{"compound": "Al₄₀O₆₀ glass", "system": "Ga-on-Al substitution (Ga_Al), site-averaged", "method": "hybrid DFT (HSE06)", "remark": "this method failed its lab check; a learned potential made the glass; often metastable", "(0/1-) defect level above the top of the valence band [eV]": 5.59, "(0/1-) defect level below the bottom of the conduction band [eV]": -0.13}
{"compound": "monoclinic ZrO₂", "system": "complex formed by a C-on-O substitution and a Nb-on-Zr substitution (C_O–Nb_Zr)", "method": "hybrid DFT (HSE06)", "metastable (4+/3+) defect level above the top of the valence band [eV]": 2.26, "metastable (4+/3+) defect level below the bottom of the conduction band [eV]": 2.95, "metastable (3+/2+) defect level above the top of the valence band [eV]": 2.76, "metastable (3+/2+) defect level below the bottom of the conduction band [eV]": 2.45, "metastable (2+/1+) defect level above the top of the valence band [eV]": 2.74, "metastable (2+/1+) defect level below the bottom of the conduction band [eV]": 2.46}
{"compound": "hexagonal Ga₃CuNiPdY₃", "space_group": "P6̄", "method": "SevenNet-0 (machine-learned potential)", "remark": "doubtful: it relaxed to a cell whose proportions differ from the given one's by over 8%", "min. optical phonon freq. at Γ (imag. as negative) [cm^-1]": 73.72}
{"compound": "monoclinic CuAu₂Pd₂", "space_group": "C2/m", "system": "Cd-on-Pd substitution (Cd_Pd) (next to 7 Au, 3 Cu and 2 Pd), 8.33% Cd-doped", "method": "BEEF-vdW", "remark": "doubtful: the average over energy may be far from the value at the Fermi level itself, and can even change the other way", "average DOS within approximately ±0.4 eV of the Fermi level [states/eV per atom]": 0.416}